Simulation summary

1. (211) B2 RhZn surface: r²SCAN work function Φ 4.60 eV
2. (100) MgNiIr surface in Imma: r²SCAN work function Φ 4.33 eV
3. (001) MnP-type MoAs surface in Pnma, top layer As, then Mo: r²SCAN work function Φ 4.69 eV
4. (100) LiHoPd6O8 surface in Pm-3: r2SCAN+rVV10 work function Φ 4.65 eV